Calculated properties

Calculations on monoclinic Co8Pd3 (C2/m) with BEEF-vdW yield a net magnetization of 1.34 Bohr magnetons per atom.
With r2SCAN meta-GGA, we obtain for hexagonal Sc5ZrIn3 (P63/mcm) a net magnetization of 0.17 Bohr magnetons per atom.
Calculations on Y3MoO6 (R-3) with r2SCAN+U yield a net magnetization of 0.00 Bohr magnetons per atom.
With HSE12s, we obtain for tetragonal FeIr6Cu (P4/mmm) (uniaxial strain ∥ [110]: -2.4%) a net magnetization of 0.85 Bohr magnetons per atom.
Calculations on FePt6Ni (P4/mmm) with DFT (PBEsol) yield a net magnetization of 0.60 Bohr magnetons per atom.
Calculations on Cu2Ga2Se3S (C2) with HSE06 hybrid DFT yield a net magnetization of 0.00 Bohr magnetons per atom.
Calculations on monoclinic Nb2PSe2 (P21/m) with r2SCAN meta-GGA (remark: the magnetic order is undecided) yield a net magnetization of 0.00 Bohr magnetons per atom.
With r2SCAN+rVV10, we obtain for triclinic C14H11GdN2O11 (P-1) a net magnetization of 0.00 Bohr magnetons per atom.
With r2SCAN meta-GGA, we obtain for tetragonal NiPd2Ag (P4/mmm) a net magnetization of 0.00 Bohr magnetons per atom.
With HSE06 hybrid DFT, we obtain for cubic LaTi7O12 (Im-3) (fixed LaMn7O12 cell) a net magnetization of 0.35 Bohr magnetons per atom.
With HSE06 hybrid DFT, we obtain for BaBe(CO3)2 (I-42d) a net magnetization of 0.00 Bohr magnetons per atom.
Calculations on hexagonal Y2IrAl3 (P63/mmc) with r2SCAN meta-GGA yield a net magnetization of 0.07 Bohr magnetons per atom.
With r2SCAN meta-GGA, we obtain for Pd3Ni (P63/mmc) a net magnetization of 0.52 Bohr magnetons per atom.
Calculations on monoclinic KCu2Mg2V3O12 (C2/c) with r2SCAN+U yield a net magnetization of 0.00 Bohr magnetons per atom.
With r2SCAN meta-GGA, we obtain for orthorhombic TaNiRuPd (Pmmm) a net magnetization of 0.15 Bohr magnetons per atom.
Calculations on CsPuCl4 (P21/c) with r2SCAN+U yield a net magnetization of 0.83 Bohr magnetons per atom.